compound, space group, theory, remark, result
SrVAlS4, P4/nbm, r2SCAN+D3(BJ)-ATM, another spin order may be lower, magnetic moment 2.00 μB per formula unit
Ti16Sn3MoO40, P1, r²SCAN, -, total magnetic moment 0.00 μB per formula unit
BaCuGaP2, Cmc21, HSE06, -, magnetic moment 0.00 μB per formula unit
Ba2LaPuO6, Fm-3m, r²SCAN, -, magnetic moment 0.00 μB/formula unit
Tm3NiGe3, C2/c, GGA-PBE, 4f moments left out, net magnetic moment per formula unit 0.00 μB
Ti3N5, I4/m, r²SCAN, -, magnetic moment 0.00 μB per formula unit
AgMn31N32, I4/mmm, r²SCAN, -, net moment per formula unit 5.13 μB
La3AlGe3, Imm2, r²SCAN, -, net moment 0.97 μB per formula unit
TiGe2OF6, C2, rev-vdW-DF2, -, magnetic moment 0.00 μB/formula unit
CdGeI3, P-31m, r2SCAN+D4, -, magnetic moment per formula unit 0.00 μB
AgSn2SbTe4, Cmmm, r2SCAN+rVV10, -, magnetic moment per formula unit 0.00 μB
Ba2CoAuN2, Pmmm, LDA, -, total spin moment 0.00 μB/formula unit
Ni3Ga, Pm-3m, HSEsol, -, net magnetic moment 1.17 μB per formula unit
NaTaW3O12, C2, HSE06, -, magnetic moment 0.00 μB/formula unit
Fe7Ni2, P-3m1, r²SCAN, -, magnetic moment 21.37 μB/formula unit
CrTiNb8O7, P4/mmm, GGA-PBEsol, -, total magnetic moment per formula unit 0.00 μB
CoPt5, Cmmm, r2SCAN+rVV10, -, magnetic moment per formula unit 3.68 μB
CaRh4Si3, P4/mmm, r²SCAN, -, net moment 0.00 μB/formula unit
URu2Si2, I4/mmm, optB86b-vdW, in its own antiferromagnetic order, net moment per formula unit 0.00 μB
MgHf8N8Cl8, R-3, r²SCAN, -, magnetic moment 0.00 μB per formula unit
Sr2NiFeO6, Fm-3m, r2SCAN+U, -, total spin moment per formula unit 4.69 μB
Cr3GaC2, P63/mmc, HSE06, -, net moment 6.55 μB per formula unit
Pt2HfIn, P63/mmc, r²SCAN, -, magnetic moment 0.00 μB/formula unit
MgVF6, Cm, GGA-PBEsol, another spin order may be lower, magnetic moment 1.00 μB per formula unit